Calculations on Cu2OsCl6 [R-3] with r²SCAN+rVV10 yield an atomic volume of 20.7 A^3/atom. With r2SCAN meta-GGA, we obtain for Li6Ge2O7 [No. 14] a bulk modulus B of 82 GPa. With dielectric-dependent PBE0, we obtain for amorphous Ta0.9Ga0.1O2.4 on GaN (remark: a learned potential made the glass) a computed band-gap energy of the gate insulator of 5.657 eV. Calculations on C2As2F12N2Te4 [P21/c] (at 3 GPa) with HSE06+D3(BJ) yield a computed energy band gap of 1.97 eV. Calculations on F on S's site in NbS4 [C2/c] (site 8f at 0.23 0.31 0.76, in the growth that favours it most) with r²SCAN+rVV10 with HSE06 band edges (remark: further charges may be stable) yield a formation energy with the Fermi level at midgap of 0.66 eV. With the RPA on formation and cohesion (on r²SCAN's orbitals), we obtain for barium magnesium disilicate [No. 113] a cohesive energy E_coh from ACFDT-RPA of 5.86 eV/atom and a random-phase-approximation (RPA) formation energy of -3.27 eV/atom. With PBEsol+D3(BJ), we obtain for 2H-zinc sulfide ([0001]–[11-20] shear strain: +6.75%) a computed direct gap E_g,dir of 1.890 eV. When unstrained ZnS (2H, P63mc) is measured, the band gap is 3.91 eV (2 K, gap at Gamma). Calculations on Mg5Au2 [No. 15] with r2SCAN meta-GGA yield an E_form of -0.44 eV/atom.